When monoclinic NaGdTiMoO6 in No. 4 is calculated with derived from displacements and Berry phases for the dielectric response (r2SCAN+U), the mean frequency of the polar vibrations is 177 cm⁻¹.